DFT results

Task: estimate the r²SCAN result for orthorhombic Sr-Sn compound SrSn5 (space group Immm, no. 71).
Answer: Vzz at the Sr nucleus -2.11 ×10²¹ V/m², asymmetry parameter η of the Sr EFG tensor 0.67, absolute value of the nuclear quadrupole coupling constant of strontium 15.5 MHz and highest Sr NQR frequency 2.49 MHz

Q: What does r²SCAN give for LuCuS2 (space group Pnma)?
A: The Vzz at the Lu nucleus is -2.01 ×10²¹ V/m², the asymmetry parameter η of the Lu EFG tensor is 0.87, the absolute value of the nuclear quadrupole coupling constant of lutetium is 169 MHz, the highest Lu NQR frequency is 33.4 MHz, the Vzz at the Cu nucleus is -3.24 ×10²¹ V/m² and the asymmetry parameter η of the Cu EFG tensor is 0.18.

Task: estimate the r²SCAN result for orthorhombic La-Mg-Ir-Ag compound La2Mg4IrAg (space group Amm2, no. 38).
Answer: Vzz at the Ag nucleus 11.6 ×10²¹ V/m² and asymmetry parameter η of the Ag EFG tensor 0.62

Q: What does r2SCAN+rVV10 give for KLiCeBr6 (space group P-31c)?
A: The Vzz at the K nucleus is -0.20 ×10²¹ V/m², the asymmetry parameter η of the K EFG tensor is 0.00, the absolute value of the nuclear quadrupole coupling constant of potassium is 0.292 MHz, the highest K NQR frequency is 0.146 MHz, the Vzz at the Li nucleus is -0.009 ×10²¹ V/m² and the asymmetry parameter η of the Li EFG tensor is 0.00.

Task: estimate the r²SCAN result for GeTa(PO4)3 (space group R3c).
Answer: Vzz at the Ge nucleus -0.142 ×10²¹ V/m², asymmetry parameter η of the Ge EFG tensor 0.00, absolute value of the nuclear quadrupole coupling constant of germanium 0.673 MHz, highest Ge NQR frequency 0.112 MHz, Vzz at the Ta nucleus 10.7 ×10²¹ V/m² and asymmetry parameter η of the Ta EFG tensor 0.00

Task: estimate the r2SCAN+U result for triclinic MgMn2(PO4)2F2 (space group P-1, no. 2).
Answer: Vzz at the F nucleus -5.94 ×10²¹ V/m² and asymmetry parameter η of the F EFG tensor 0.85

Q: What does r²SCAN give for SrMgB12 (space group P4/mmm)?
A: The Vzz at the Sr nucleus is 0.193 ×10²¹ V/m², the asymmetry parameter η of the Sr EFG tensor is 0.00, the absolute value of the nuclear quadrupole coupling constant of strontium is 1.42 MHz, the highest Sr NQR frequency is 0.237 MHz, the Vzz at the Mg nucleus is -0.043 ×10²¹ V/m² and the asymmetry parameter η of the Mg EFG tensor is 0.00.

Q: What does r²SCAN give for LiAl(PO4)F (space group P-1)?
A: The Vzz at the Li nucleus is -0.132 ×10²¹ V/m², the asymmetry parameter η of the Li EFG tensor is 0.92, the absolute value of the nuclear quadrupole coupling constant of lithium is 0.128 MHz, the highest Li NQR frequency is 0.072 MHz, the Vzz at the P nucleus is -0.56 ×10²¹ V/m² and the asymmetry parameter η of the P EFG tensor is 0.90.

Task: estimate the r²SCAN result for cubic Y-Be compound YBe13 (space group Fm-3c, no. 226).
Answer: Vzz at the Y nucleus 0.00 ×10²¹ V/m²

Q: What does r2SCAN+rVV10 give for tetragonal BaSr2Eu2Cl10 (barium strontium europium chloride) (space group I4/mmm, no. 139)?
A: The Vzz at the Ba nucleus is -3.17 ×10²¹ V/m², the asymmetry parameter η of the Ba EFG tensor is 0.00, the absolute value of the nuclear quadrupole coupling constant of barium is 18.1 MHz, the highest Ba NQR frequency is 9.05 MHz, the Vzz at the Sr nucleus is 0.16 ×10²¹ V/m² and the asymmetry parameter η of the Sr EFG tensor is 0.00.

Task: estimate the r2SCAN+U+rVV10 result for tetragonal Cs2MnAuBr6 (cesium manganese gold bromide) (space group I4/mmm, no. 139).
Answer: Vzz at the Cs nucleus 0.72 ×10²¹ V/m², asymmetry parameter η of the Cs EFG tensor 0.00, absolute value of the nuclear quadrupole coupling constant of cesium 0.060 MHz, highest Cs NQR frequency 0.013 MHz, Vzz at the Mn nucleus -6.20 ×10²¹ V/m² and asymmetry parameter η of the Mn EFG tensor 0.00

Task: estimate the r2SCAN+rVV10 result for RbLiWS4 (space group P21/m).
Answer: Vzz at the Rb nucleus -1.18 ×10²¹ V/m², asymmetry parameter η of the Rb EFG tensor 0.53, absolute value of the nuclear quadrupole coupling constant of rubidium 3.82 MHz, highest Rb NQR frequency 2.00 MHz, Vzz at the Li nucleus -0.086 ×10²¹ V/m² and asymmetry parameter η of the Li EFG tensor 0.20

Task: estimate the r²SCAN result for Rb2Hg3ZnF12 (space group R-3m).
Answer: Vzz at the Rb nucleus -1.36 ×10²¹ V/m², asymmetry parameter η of the Rb EFG tensor 0.00, absolute value of the nuclear quadrupole coupling constant of rubidium 4.38 MHz, highest Rb NQR frequency 2.19 MHz, Vzz at the Zn nucleus -0.43 ×10²¹ V/m² and asymmetry parameter η of the Zn EFG tensor 0.00

Q: What does r²SCAN give for hexagonal Ni3GaB (nickel gallium boride) (space group P6_3/mmc, no. 194)?
A: The Vzz at the Ni nucleus is 1.43 ×10²¹ V/m², the asymmetry parameter η of the Ni EFG tensor is 0.42, the absolute value of the nuclear quadrupole coupling constant of nickel is 5.62 MHz, the highest Ni NQR frequency is 2.89 MHz, the Vzz at the Ga nucleus is -11.0 ×10²¹ V/m² and the asymmetry parameter η of the Ga EFG tensor is 0.00.

Task: estimate the r²SCAN result for PtInGa (space group P-62m).
Answer: Vzz at the In nucleus 1.72 ×10²¹ V/m², asymmetry parameter η of the In EFG tensor 0.79, absolute value of the nuclear quadrupole coupling constant of indium 32.0 MHz, highest In NQR frequency 5.06 MHz, Vzz at the Ga nucleus -2.63 ×10²¹ V/m² and asymmetry parameter η of the Ga EFG tensor 0.81

Q: What does r²SCAN give for Nb6PtAl (space group Pm-3)?
A: The Vzz at the Nb nucleus is 8.64 ×10²¹ V/m², the asymmetry parameter η of the Nb EFG tensor is 0.41, the absolute value of the nuclear quadrupole coupling constant of niobium is 66.9 MHz, the highest Nb NQR frequency is 11.0 MHz, the Vzz at the Pt nucleus is 0.00 ×10²¹ V/m² and the Vzz at the Al nucleus is 0.00 ×10²¹ V/m².

Q: What does r2SCAN+rVV10 give for PtPb3Bi (space group P42/mnm)?
A: The Vzz at the Bi nucleus is 7.55 ×10²¹ V/m², the absolute value of the nuclear quadrupole coupling constant of bismuth is 77.1 MHz and the highest Bi NQR frequency is 12.8 MHz.

Q: What does r²SCAN give for Ti5Si2Bi2 (space group Cmce)?
A: The Vzz at the Si nucleus is 1.62 ×10²¹ V/m², the asymmetry parameter η of the Si EFG tensor is 0.60, the Vzz at the Bi nucleus is 23.4 ×10²¹ V/m², the asymmetry parameter η of the Bi EFG tensor is 0.68, the absolute value of the nuclear quadrupole coupling constant of bismuth is 239 MHz and the highest Bi NQR frequency is 38.3 MHz.

Q: What does r2SCAN+rVV10 give for orthorhombic FrAlCl4 (francium aluminum chloride) (space group Pnma, no. 62)?
A: The Vzz at the Fr nucleus is -8.87 ×10²¹ V/m², the asymmetry parameter η of the Fr EFG tensor is 0.17, the Vzz at the Al nucleus is -0.36 ×10²¹ V/m², the asymmetry parameter η of the Al EFG tensor is 0.46, the absolute value of the nuclear quadrupole coupling constant of aluminum is 1.28 MHz and the highest Al NQR frequency is 0.370 MHz.

Task: estimate the r²SCAN result for YIrF7 (space group P21/c).
Answer: Vzz at the Y nucleus -3.88 ×10²¹ V/m² and asymmetry parameter η of the Y EFG tensor 0.58

Task: estimate the r²SCAN result for Sc8CuIn3 (space group P63mc).
Answer: Vzz at the Cu nucleus 2.30 ×10²¹ V/m², asymmetry parameter η of the Cu EFG tensor 0.00, absolute value of the nuclear quadrupole coupling constant of copper 12.3 MHz, highest Cu NQR frequency 6.13 MHz, Vzz at the In nucleus 3.87 ×10²¹ V/m² and asymmetry parameter η of the In EFG tensor 0.92

Task: estimate the r2SCAN+rVV10 result for tetragonal Sr2Sc2Sb2S (space group I4/mmm, no. 139).
Answer: Vzz at the Sr nucleus -4.35 ×10²¹ V/m², asymmetry parameter η of the Sr EFG tensor 0.00, absolute value of the nuclear quadrupole coupling constant of strontium 32.1 MHz, highest Sr NQR frequency 5.35 MHz, Vzz at the Sc nucleus -6.00 ×10²¹ V/m² and asymmetry parameter η of the Sc EFG tensor 0.44

Q: What does r²SCAN give for monoclinic Nb-V-Mo compound Nb8V2Mo (space group C2/m, no. 12)?
A: The Vzz at the V nucleus is -0.57 ×10²¹ V/m², the asymmetry parameter η of the V EFG tensor is 0.94, the absolute value of the nuclear quadrupole coupling constant of vanadium is 0.716 MHz, the highest V NQR frequency is 0.139 MHz, the Vzz at the Mo nucleus is -2.12 ×10²¹ V/m² and the asymmetry parameter η of the Mo EFG tensor is 0.08.

Task: estimate the r²SCAN result for HfTiZn3 (space group Cmcm).
Answer: Vzz at the Hf nucleus -30.7 ×10²¹ V/m², asymmetry parameter η of the Hf EFG tensor 0.17, absolute value of the nuclear quadrupole coupling constant of hafnium 2498 MHz, highest Hf NQR frequency 534 MHz, Vzz at the Ti nucleus -2.21 ×10²¹ V/m² and asymmetry parameter η of the Ti EFG tensor 0.58

Task: estimate the r²SCAN result for hexagonal Sc6CuSb2 (scandium copper antimonide) (space group P-62m, no. 189).
Answer: Vzz at the Cu nucleus 2.11 ×10²¹ V/m², asymmetry parameter η of the Cu EFG tensor 0.00, absolute value of the nuclear quadrupole coupling constant of copper 11.2 MHz, highest Cu NQR frequency 5.61 MHz, Vzz at the Sb nucleus -0.60 ×10²¹ V/m² and asymmetry parameter η of the Sb EFG tensor 0.00

Q: What does r2SCAN+rVV10 give for Cs2USb2S6 (space group C2/m)?
A: The Vzz at the Sb nucleus is -32.4 ×10²¹ V/m², the asymmetry parameter η of the Sb EFG tensor is 0.50, the absolute value of the nuclear quadrupole coupling constant of antimony is 426 MHz and the highest Sb NQR frequency is 122 MHz.

Q: What does r²SCAN give for Ni4Se3S (space group Pmn21)?
A: The Vzz at the S nucleus is 3.06 ×10²¹ V/m², the asymmetry parameter η of the S EFG tensor is 0.66, the absolute value of the nuclear quadrupole coupling constant of sulfur is 5.13 MHz and the highest S NQR frequency is 2.75 MHz.

Task: estimate the r2SCAN+U result for YbCu2Mo3O12 (space group P21/m).
Answer: Vzz at the Cu nucleus -9.60 ×10²¹ V/m², asymmetry parameter η of the Cu EFG tensor 0.73, absolute value of the nuclear quadrupole coupling constant of copper 51.1 MHz and highest Cu NQR frequency 27.7 MHz

Task: estimate the r2SCAN+rVV10 result for triclinic C11H12ClFN2O2 (space group P-1, no. 2).
Answer: Vzz at the Cl nucleus 36.1 ×10²¹ V/m², asymmetry parameter η of the Cl EFG tensor 0.10, absolute value of the nuclear quadrupole coupling constant of chlorine 71.3 MHz, highest Cl NQR frequency 35.7 MHz, Vzz at the F nucleus 27.2 ×10²¹ V/m² and asymmetry parameter η of the F EFG tensor 0.19

Task: estimate the r²SCAN result for triclinic Au-Ga compound Au13Ga2 (space group P-1, no. 2).
Answer: Vzz at the Ga nucleus 2.59 ×10²¹ V/m², asymmetry parameter η of the Ga EFG tensor 0.85, absolute value of the nuclear quadrupole coupling constant of gallium 10.7 MHz and highest Ga NQR frequency 5.95 MHz

Task: estimate the r²SCAN result for rhombohedral Ba-Ca-Y-Au compound BaCa2YAu4 (space group R-3m, no. 166).
Answer: Vzz at the Ba nucleus -0.07 ×10²¹ V/m², asymmetry parameter η of the Ba EFG tensor 0.00, absolute value of the nuclear quadrupole coupling constant of barium 0.395 MHz, highest Ba NQR frequency 0.198 MHz, Vzz at the Ca nucleus 2.00 ×10²¹ V/m² and asymmetry parameter η of the Ca EFG tensor 0.00

Task: estimate the r²SCAN result for hexagonal Hf3Ru3GeSi2 (space group P-62m, no. 189).
Answer: Vzz at the Si nucleus 0.03 ×10²¹ V/m²